PBE gives orthorhombic Ag$_5$CuSn$_2$ (Pmm2, No. 25) (-1% biaxial strain in the (100) plane) a maximum distance from Ag to its first-shell neighbors of 3.073 angstrom and an ε$_⊥$ (normal to the (100) plane) of 1.202 %.